First-principles data

Within r²SCAN+rVV10, K3LuP2 (Ibam) is found to have an E_hull of 21 meV atom⁻¹, a crystal binding energy relative to isolated atoms of 3.23 eV per atom and a density of 3.00 g/cm3.